| Formula | Symmetry | Method | Result |
|---|---|---|---|
| HgCdF5 | C2/c | r²SCAN | mean Bader atomic volume of mercury 16.5 Å^3; mean Bader atomic volume of cadmium 14.5 Å^3; mean Bader atomic volume of fluorine 16.2 Å^3 |
| HfNi15Sb4 | P4/mmm | r²SCAN | mean Bader atomic volume of hafnium 11.9 Å^3; mean Bader atomic volume of nickel 11.6 Å^3; mean Bader atomic volume of antimony 16.3 Å^3 |
| HgP2 | Pna21 | r²SCAN | mean Bader atomic volume of mercury 26.8 Å^3; mean Bader atomic volume of phosphorus 21.2 Å^3 |
| V5Ga2Ge | I4/mcm | r²SCAN | mean Bader atomic volume of vanadium 12.0 Å^3; mean Bader atomic volume of gallium 16.7 Å^3; mean Bader atomic volume of germanium 19.4 Å^3 |
| LiNi2TeO6 | R3 | r2SCAN+U | mean Bader atomic volume of lithium 3.1 Å^3; mean Bader atomic volume of nickel 8.3 Å^3; mean Bader atomic volume of tellurium 8.6 Å^3; mean Bader atomic volume of oxygen 12.3 Å^3 |
| CrRhAl2 | Fm-3m | r²SCAN | mean Bader atomic volume of chromium 13.6 Å^3; mean Bader atomic volume of rhodium 27.0 Å^3; mean Bader atomic volume of aluminum 7.1 Å^3 |
| Y3CuGa2Al3 | P-62m | r²SCAN | mean Bader atomic volume of yttrium 16.2 Å^3; mean Bader atomic volume of copper 22.8 Å^3; mean Bader atomic volume of gallium 27.9 Å^3; mean Bader atomic volume of aluminum 16.9 Å^3 |
| Y8Ge3PSe3 | R-3m | r2SCAN+rVV10 | mean Bader atomic volume of yttrium 18.5 Å^3; mean Bader atomic volume of germanium 35.1 Å^3; mean Bader atomic volume of phosphorus 31.2 Å^3; mean Bader atomic volume of selenium 33.0 Å^3 |
| C26H24CdF2N8O10 | P-1 | r2SCAN+rVV10 | mean Bader atomic volume of cadmium 14.7 Å^3; mean Bader atomic volume of carbon 8.6 Å^3; mean Bader atomic volume of oxygen 17.5 Å^3; mean Bader atomic volume of nitrogen 13.1 Å^3; mean Bader atomic volume of hydrogen 4.6 Å^3; mean Bader atomic volume of fluorine 16.7 Å^3 |
| Cu5Mn2O10 | P-1 | r2SCAN+U | mean Bader atomic volume of copper 10.6 Å^3; mean Bader atomic volume of manganese 7.6 Å^3; mean Bader atomic volume of oxygen 13.1 Å^3 |
| La2MgCoZn | P4/mmm | r²SCAN | mean Bader atomic volume of lanthanum 27.6 Å^3; mean Bader atomic volume of magnesium 31.3 Å^3; mean Bader atomic volume of cobalt 18.6 Å^3; mean Bader atomic volume of zinc 26.1 Å^3 |
| SrNb2O6 | P21/c | r²SCAN | mean Bader atomic volume of strontium 16.5 Å^3; mean Bader atomic volume of niobium 9.2 Å^3; mean Bader atomic volume of oxygen 14.1 Å^3 |